DFT results

tetragonal Ba3ZnON2 in No. 123 by r2SCAN meta-GGA => pressure shift rate of the highest-frequency vibrational mode 7.2 cm-1/GPa, Grüneisen parameter of the highest-frequency mode 0.69, lowest mode gamma of vibrations at 50 cm-1 or higher -0.4, bulk modulus of elasticity 62 GPa
monoclinic BiSb7Te12 in No. 12 by r2SCAN+rVV10 => pressure shift rate of the highest-frequency vibrational mode 2.0 cm-1/GPa, Grüneisen parameter of the highest-frequency mode 0.34, lowest mode gamma of vibrations at 50 cm-1 or higher 0.0, bulk modulus of elasticity 29 GPa
rhombohedral MgC2S2O6F6 in No. 148 by r2SCAN+rVV10 => pressure shift rate of the highest-frequency vibrational mode 0.5 cm-1/GPa, Grüneisen parameter of the highest-frequency mode 0.01, lowest mode gamma of vibrations at 50 cm-1 or higher -0.11, bulk modulus of elasticity 17 GPa
cubic CaIn in No. 221 by r2SCAN meta-GGA => pressure shift rate of the highest-frequency vibrational mode 7.0 cm-1/GPa, Grüneisen parameter of the highest-frequency mode 1.70, lowest mode gamma of vibrations at 50 cm-1 or higher 1.7, bulk modulus of elasticity 38 GPa
orthorhombic WRu3 in No. 59 by r2SCAN meta-GGA => pressure shift rate of the highest-frequency vibrational mode 1.5 cm-1/GPa, Grüneisen parameter of the highest-frequency mode 2.14, lowest mode gamma of vibrations at 50 cm-1 or higher 1.8, bulk modulus of elasticity 332 GPa
monoclinic Sr3MoO6 in No. 14 by r2SCAN meta-GGA => pressure shift rate of the highest-frequency vibrational mode 5.5 cm-1/GPa, Grüneisen parameter of the highest-frequency mode 0.84, lowest mode gamma of vibrations at 50 cm-1 or higher 0.3, bulk modulus of elasticity 116 GPa
tetragonal Lu2Ge2O7 by r2SCAN meta-GGA => pressure shift rate of the highest-frequency vibrational mode 4.0 cm-1/GPa, Grüneisen parameter of the highest-frequency mode 0.71, lowest mode gamma of vibrations at 50 cm-1 or higher -2.0, bulk modulus of elasticity 157 GPa
hexagonal La5Sn3Br in No. 193 by r2SCAN meta-GGA => pressure shift rate of the highest-frequency vibrational mode 6.5 cm-1/GPa, Grüneisen parameter of the highest-frequency mode 2.10, lowest mode gamma of vibrations at 50 cm-1 or higher -1.1, bulk modulus of elasticity 53 GPa